With r2SCAN+U+rVV10, we obtain for MoCl4 (P2/c) a unit cell volume (10 atoms) of 251.4 Å³.
Calculations on Zn$_{3}$MgO$_{4}$ (#8) with PW91 yield a volume of the conventional unit cell of 197.4 Å³ and a number of formula units Z of 2.
With optB88-vdW, we obtain for MoWTa$_{2}$C$_{4}$ (#38) a cell volume V (16 atoms) of 177.4 Å³ and a volume per atom of 11.09 Å³.
With DFT (PBEsol), we obtain for ZnCa$_{2}$PAs (#36) a unit cell volume of 443.8 Å³, a number of atoms in the cell of 20 and a volume per atom of 22.19 Å³.
Calculations on Sn4GeS5Se5 (P3m1) with PET-OMat-S+D3(BJ) (machine-learned potential) yield a cell volume of 350.4 Å³ and a number of formula units Z of 1.
Calculations on CoRu$_{5}$ (#123) with DFT (PBEsol) yield a cell volume V (6 atoms) of 77.13 Å³.
With DFT-LDA, we obtain for 1T-SnSe2 (P-3m1) a conventional cell volume (Z = 1) of 73.40 Å³.
With DFT (PBEsol), we obtain for zinc-blende GaAs (F-43m) a conventional cell volume (8 atoms) of 184.2 Å³.
With MACE-MPA-0 (machine-learned potential), we obtain for V10CrMo (C2/m) a unit cell volume of 320.5 Å³ and a number of atoms in the cell of 24.
Calculations on CaCuGeSi2 (I4mm) with PET-OMat-S (machine-learned potential) yield a volume of the conventional unit cell of 180.0 Å³, a number of formula units Z of 2 and a volume per atom of 18.00 Å³.
With r2SCAN+U+rVV10, we obtain for TiFeCsO$_{4}$ (#216) a cell volume of 604.2 Å³, a number of atoms in the cell of 28 and a volume per atom of 21.58 Å³.
Calculations on Co$_{4}$MnTa (#216) with DFT (r2SCAN) yield a volume of the conventional unit cell of 295.0 Å³, a number of atoms in the cell of 24 and a volume per atom of 12.29 Å³.